Calculations on Al₂PSb [I4̄2d] with r2SCAN+rVV10 (remark: without LO-TO splitting) yield an ω_max(Γ) of 423 cm-1.
Calculations on Y3Co2Ge4 [C2/m] with r2SCAN (remark: without LO-TO splitting) yield an ω_max(Γ) of 279 cm-1.
With r2SCAN+D3(BJ)-ATM, we obtain for H₆KRhSr [F4̄3m] ((110) in-plane biaxial strain of +2%) (remark: without LO-TO splitting) an ω_max(Γ) of 1899 cm-1.
With PBEsol, we obtain for In2Al5Sb7 [R3m] (on the lattice of In2Ga5Sb7) (remark: without LO-TO splitting) an ω_max(Γ) of 326 cm-1.
With r2SCAN, we obtain for Ga2AlN3 [I-4m2] (remark: without LO-TO splitting) an ω_max(Γ) of 755 cm-1.
With r2SCAN+D3(BJ), we obtain for CuFOSr [P4/nmm] (remark: without LO-TO splitting) an ω_max(Γ) of 415 cm-1.
Calculations on Fe₂GeMn₄Si [P4̄m2] with PBEsol (remark: doubtful; without LO-TO splitting) yield an ω_max(Γ) of 366 cm-1.
Calculations on AlCu₃In₂Rh₆ [C2/m] with PET-OMat-S (machine-learned potential) (remark: without LO-TO splitting) yield an ω_max(Γ) of 338 cm-1.
With SevenNet-0 (machine-learned potential), we obtain for Zr5VC6 [C2/m] (remark: without LO-TO splitting) an ω_max(Γ) of 669 cm-1.
Calculations on FeNi₄Zn₃ [P4/mmm] with SevenNet-l3i5 (machine-learned potential) (remark: without LO-TO splitting) yield an ω_max(Γ) of 261 cm-1.
With PET-MAD-S 1.6 (machine-learned potential), we obtain for SrTiV2O8 [P-3m1] (remark: without LO-TO splitting) an ω_max(Γ) of 957 cm-1.
With r2SCAN, we obtain for AuNi₂Sn₄ [R3̄m] (remark: without LO-TO splitting) an ω_max(Γ) of 202 cm-1.
With HSE06, we obtain for CuNiSn₄ [P4/mmm] (remark: without LO-TO splitting) an ω_max(Γ) of 169 cm-1.
Calculations on CrO₄Sm [I4₁22] with r2SCAN+U (remark: without LO-TO splitting) yield an ω_max(Γ) of 888 cm-1.
Calculations on AgCl₆MnSnTl [R3] with MACE-MPA-0 (machine-learned potential) (remark: without LO-TO splitting) yield an ω_max(Γ) of 247 cm-1.
Calculations on Nb2Pb [I4/mmm] with PBEsol+SOC (remark: without LO-TO splitting) yield an ω_max(Γ) of 206 cm-1.